Computed values

| Compound | Symmetry | Theory | Result |
|---|---|---|---|
| Br4CrK2 | #123 | r2SCAN+U+rVV10 | cell volume (Z = 1) 234.4 Å³ |
| AlBaCa2 | #123 | vdW-DF-cx | cell volume 144.7 Å³; number of formula units Z 1; volume per atom 36.17 Å³ |